First-principles data

GGA-PBEsol run on NiCu4La in Cmmm, #65 finished: unit cell volume = 178.5 Å³, number of formula units Z = 2
HSE06 hybrid DFT run on Al3Ga2P3Sb2 in R3m, #160 finished: volume of the unit cell (hexagonal axes, 30 atoms) = 711.5 Å³, volume per atom = 23.72 Å³
PW91 run on InScO3 in R32 finished: unit-cell volume (hexagonal axes) = 381.0 Å³, number of atoms in the cell = 30
WC run on SbRhF6 in R-3, #148 finished: unit cell volume (hexagonal axes, 24 atoms) = 370.6 Å³
GFN1-xTB (tight binding) run on SnSi2Ge in P3m1, #156 finished: unit-cell volume = 100.3 Å³, number of formula units Z = 1, volume per atom = 25.07 Å³
vdW-DF2 run on KYS2 in P-3m1 finished: conventional cell volume (Z = 1) = 110.7 Å³
HSE06+D3 run on Al2Cu2SeS3 in Cmm2, #35 finished: unit cell volume = 297.6 Å³, number of formula units Z = 2
r2SCAN+rVV10 run on PNTe in P1 finished: unit-cell volume = 1480 Å³, number of formula units Z = 25, volume per atom = 19.73 Å³
GGA-PBEsol run on La5N4As in Immm, #71 finished: conventional cell volume = 403.7 Å³, number of formula units Z = 2
PBE0 run on Cd4As2Br3 in Pa-3, #205 finished: volume of the conventional unit cell (Z = 8) = 2120 Å³
SevenNet-0 (machine-learned potential) run on CuSr2O2BrI in I4mm, #107 (remark: doubtful: it relaxed to a cell whose proportions differ from the given one's by over 8%) finished: unit-cell volume (Z = 2) = 342.5 Å³, volume per atom = 24.47 Å³
PET-OMat-S (machine-learned potential) run on RbFeMo2O8 in P-3m1 finished: unit cell volume (12 atoms) = 216.7 Å³
r2SCAN meta-GGA run on MgK2Cl2I2 in I4/mmm, #139 finished: volume of the conventional unit cell (14 atoms) = 447.3 Å³, volume per atom = 31.95 Å³
r2SCAN meta-GGA run on La2Ca2N3 in R-3m, #166 finished: volume of the conventional unit cell (hexagonal axes) = 447.3 Å³, number of formula units Z = 3, volume per atom = 21.30 Å³
r2SCAN meta-GGA run on Ag3Te in I4/mmm, #139 finished: conventional cell volume (16 atoms) = 330.9 Å³, volume per atom = 20.68 Å³
MACE-MPA-0 (machine-learned potential) run on SnTiBa2O6 in Fm-3m, #225 finished: volume of the unit cell = 550.7 Å³, number of formula units Z = 4
r2SCAN+rVV10 run on hexagonal delafossite CuYO2 finished: conventional cell volume = 121.5 Å³, number of atoms in the cell = 8
GGA-PBEsol run on GaInY2S6 in P-6m2, #187 finished: volume of the unit cell = 232.5 Å³, number of formula units Z = 1
GGA-PBEsol run on GaLuZnSe2STe in P1, #1 finished: cell volume V (7 atoms) = 182.9 Å³, volume per atom = 26.13 Å³
BLYP run on PbZrBa2O6 in P4/mmm, #123 finished: cell volume (10 atoms) = 166.6 Å³
r2SCAN meta-GGA run on TiMgON in P4/mmm, #123 finished: cell volume = 38.20 Å³, number of atoms in the cell = 4
PET-MAD-S 1.6+D3(BJ) (machine-learned potential) run on Na4Be4AsP3 in Imm2 finished: cell volume V (24 atoms) = 404.0 Å³, volume per atom = 16.84 Å³
r2SCAN meta-GGA run on ZnCoBa2N in P4/mmm, #123 finished: volume of the unit cell = 118.2 Å³, number of formula units Z = 1, volume per atom = 23.65 Å³
PBE+U run on RbGd2Au3Te5 in Cmcm finished: unit cell volume = 1502 Å³, number of atoms in the cell = 44
PET-MAD-S 1.6 (machine-learned potential) run on PdLi2Sb in F-43m, #216 finished: cell volume V = 254.8 Å³, number of formula units Z = 4
MACE-MPA-0 (machine-learned potential) run on epsilon-FeSi in P213 finished: unit cell volume (8 atoms) = 85.96 Å³
HISS run on PtCoTi2Si2 in R3m, #160 finished: cell volume V (hexagonal axes, 18 atoms) = 277.9 Å³
GFN1-xTB (tight binding) run on Ge3Si5 in P-4m2, #115 finished: unit-cell volume = 182.8 Å³, number of atoms in the cell = 8
GGA-PBEsol run on AgSi2P3 in Cm, #8 finished: cell volume (12 atoms) = 229.2 Å³, volume per atom = 19.10 Å³
TM run on VCuCd2 in P4/mmm finished: unit-cell volume (Z = 1) = 66.42 Å³
GGA-PBEsol run on PtSi in P4/nmm finished: cell volume V (4 atoms) = 57.29 Å³
TM run on CaMgAg in I4mm finished: volume of the conventional unit cell = 142.8 Å³, number of formula units Z = 2